Compound & Symmetry & Case & Method & Remark & ω_max(Γ) [cm^-1] \\
\hline
HfNb5 & C2/m & - & DFT-PBEsol & without LO-TO splitting & 189 \\
Mg6HgSe3Te4 & R3m & - & DFT-r2SCAN & without LO-TO splitting & 314 \\
EuMg2Sb2 & P-3m1, No. 164 & - & PBEsol+U & without LO-TO splitting & 235 \\
Hg4Zn3Se2Te5 & R3m, No. 160 & (11-20) plane strained biaxially by +2.4% & DFT-PBEsol & without LO-TO splitting & 201 \\